DFT results

Q: What does r2SCAN give for ZrNbPd (P4/nmm)?
A: The volume of the unit cell (Z = 2) is 110.6 Å³.

Q: What does r2SCAN give for Mg8Bi (I4/mmm, #139)?
A: The volume of the unit cell (Z = 2) is 421.6 Å³.

Task: estimate the PBEsol result for Nb2Cu (P4/nmm, #129).
Answer: volume of the unit cell 94.14 Å³, number of atoms in the cell 6 and volume per atom 15.69 Å³

Task: estimate the r2SCAN result for Co4RhIr (F-43m, #216).
Answer: volume of the unit cell (24 atoms) 288.5 Å³

Q: What does AM05 give for AuNiCd2Pb2 (F222, #22)?
A: The volume of the unit cell is 508.9 Å³ and the number of atoms in the cell is 24.

Task: estimate the r2SCAN result for Ag2CdGeSe4 (I-4, #82).
Answer: volume of the unit cell 423.7 Å³ and number of atoms in the cell 16

Q: What does PBE give for ZrTi3O8 (P1, #1)?
A: The volume of the unit cell is 128.1 Å³ and the number of formula units Z is 1.

Task: estimate the MACE-MPA-0 (machine-learned potential) result for ZnCo3Te4O12 (P-1, #2) (remark: not the ground state).
Answer: volume of the unit cell (20 atoms) 253.6 Å³